Task: estimate the r²SCAN+rVV10 result for AgAuHg (I4mm).
Answer: ωp,a 8.67 eV, b-axis plasma frequency 8.67 eV, plasma frequency for light polarized along c 8.83 eV and maximum directional plasma frequency ωp,max 8.83 eV